Calculated properties

## Sr₂IrPtCN (No. 22)
r2SCAN results
formation enthalpy: -0.59 eV atom⁻¹

## ordered Ag₃AuTe₁.₅S₀.₅ (No. 155)
r2SCAN+rVV10 results
modulus of rigidity (G): 14 GPa
Young modulus: 38 GPa